Computed values

tetragonal germanium disulphide (GeS<sub>2</sub>) in P4<sub>1</sub>2<sub>1</sub>2, No. 92 | r2SCAN | lowest zone-centre optic mode frequency (negative when imaginary): 47.75 cm-1 | mean high-frequency relative permittivity: 5.629 | zero-frequency electronic refractive index (directional average): 2.373 | double refraction (n<sub>e</sub> − n<sub>o</sub>): -0.050; vs experiment: GeS2 (amorphous): refractive index = 2.1635 (at 532 nm)
tetragonal HfTiHg in P4/nmm, No. 129, in the unit cell of HfTiAg | r2SCAN | lowest zone-centre optic mode frequency (negative when imaginary): 70.11 cm-1
rhombohedral K<sub>5</sub>H<sub>4</sub>F in R-3m, No. 166, shear strain of +2.4% between the [0001] and [11-20] directions | r2SCAN | lowest zone-centre optic mode frequency (negative when imaginary): 49.94 cm-1
monoclinic Rb<sub>2</sub>YBiS<sub>4</sub> in P2/m, No. 10, 4 GPa | PET-OMat-S (machine-learned potential) | lowest zone-centre optic mode frequency (negative when imaginary): 57.23 cm-1
tetragonal BaSr<sub>2</sub>Mg in P4/mmm, No. 123 | MACE-MPA-0 (machine-learned potential) | lowest zone-centre optic mode frequency (negative when imaginary): 50.35 cm-1
rhombohedral P<sub>4</sub>Te<sub>3</sub> in R-3m, No. 166 | PET-OMAD-S (machine-learned potential) | lowest zone-centre optic mode frequency (negative when imaginary): 72.78 cm-1
hexagonal AuMg<sub>5</sub> in P-62m, No. 189 | HSE06 | lowest zone-centre optic mode frequency (negative when imaginary): 76.81 cm-1
tetragonal ScAl<sub>5</sub>N<sub>6</sub> in P-4m2, No. 115 | r2SCAN | lowest zone-centre optic mode frequency (negative when imaginary): 127.8 cm-1 | directionally averaged lattice thermal conductivity κ<sub>L</sub> at 300 K: 108.1 W/(m·K) | lattice thermal conductivity perpendicular to the c axis at 300 K: 139.2 W/(m·K) | κ<sub>L</sub>,c(300 K): 45.77 W/(m·K) | average κ<sub>L</sub> at 300 K (isotopically pure): 108.2 W/(m·K)
trigonal VTi<sub>2</sub>SiC<sub>4</sub> in P3m1, No. 156, in the unit cell of WTi<sub>2</sub>SiC<sub>4</sub> | r2SCAN | lowest zone-centre optic mode frequency (negative when imaginary): 90.03 cm-1
trigonal Cd<sub>2</sub>HgZnTe<sub>4</sub> in P3m1, No. 156, shear strain of +2.25% between the [0001] and [11-20] directions | PET-OMAD-S (machine-learned potential) | lowest zone-centre optic mode frequency (negative when imaginary): 19.13 cm-1
trigonal Ru<sub>3</sub>P<sub>2</sub> in P-3m1, No. 164 | r2SCAN | lowest zone-centre optic mode frequency (negative when imaginary): 141.4 cm-1
hexagonal YTlSe<sub>2</sub> in P6<sub>3</sub>/mmc, No. 194, (0001) plane strained biaxially by +2% | r2SCAN | lowest zone-centre optic mode frequency (negative when imaginary): 32.55 cm-1 | mean high-frequency relative permittivity: 7.053 | zero-frequency electronic refractive index (directional average): 2.656 | double refraction (n<sub>e</sub> − n<sub>o</sub>): 0.101
orthorhombic In<sub>2</sub>Ga<sub>2</sub>AsSb<sub>3</sub> in Pmm2, No. 25, (100) plane strained biaxially by -1% | SevenNet-0 (machine-learned potential) | lowest zone-centre optic mode frequency (negative when imaginary): 39.73 cm-1
trigonal FrK<sub>2</sub>F<sub>3</sub> in P-3m1, No. 164, uniaxially strained by +2.4% along [0001] | SG4 | lowest zone-centre optic mode frequency (negative when imaginary): 45.99 cm-1 | mean high-frequency relative permittivity: 2.241 | zero-frequency electronic refractive index (directional average): 1.497 | double refraction (n<sub>e</sub> − n<sub>o</sub>): -0.035
orthorhombic BaSrPb<sub>2</sub>O<sub>6</sub> in Imm2, No. 44 | MACE-MPA-0 (machine-learned potential) | lowest zone-centre optic mode frequency (negative when imaginary): -49.95 cm-1
rhombohedral B<sub>2</sub>NP in R3m, No. 160 | SevenNet-l3i5 (machine-learned potential) (remark: doubtful: it relaxed to a cell whose proportions differ from the given one's by over 8%) | lowest zone-centre optic mode frequency (negative when imaginary): 278.4 cm-1
B11 TiAu in P4/nmm, No. 129, shear strain of +3.38% between the [110] and [001] directions | r2SCAN | lowest zone-centre optic mode frequency (negative when imaginary): 98.29 cm-1
LaNi3Cu2 in P6/mmm, +2.4% biaxial strain in the (0001) plane, other dimensions held | HSE06 | lowest zone-centre optic mode frequency (negative when imaginary): 34.87 cm-1
stannite Cu<sub>2</sub>HgSnS<sub>4</sub>, +1.5% (001) biaxial strain, out-of-plane dimension fixed | MACE-MPA-0 (machine-learned potential) | lowest zone-centre optic mode frequency (negative when imaginary): 47.08 cm-1
hexagonal KPbSb in P6<sub>3</sub>mc, No. 186 | r2SCAN | lowest zone-centre optic mode frequency (negative when imaginary): 27.87 cm-1 | directionally averaged lattice thermal conductivity κ<sub>L</sub> at 300 K: 1.384 W/(m·K) | κ<sub>L</sub>,c(300 K): 0.951 W/(m·K) | average κ<sub>L</sub> at 300 K (isotopically pure): 1.387 W/(m·K)
orthorhombic Au<sub>3</sub>SF<sub>2</sub> in Immm, No. 71, uniaxially strained by +1.6% along [100] | HSE06+D3(BJ) | lowest zone-centre optic mode frequency (negative when imaginary): -97.87 cm-1
CuAgGa2Br8 in C2, at 4.5 GPa | PBEsol | lowest zone-centre optic mode frequency (negative when imaginary): 32.07 cm-1 | mean high-frequency relative permittivity: 4.802 | zero-frequency electronic refractive index (directional average): 2.191
CsRbAu2Te2Se4 in C2, -0.5% uniaxial strain along [100] | PBEsol | lowest zone-centre optic mode frequency (negative when imaginary): 19.68 cm-1
anti-CdI2-type dititanium monoxide, shear strain of +4.5% between the [11-20] and [1-100] directions | PET-OMat-S (machine-learned potential) | lowest zone-centre optic mode frequency (negative when imaginary): 141.7 cm-1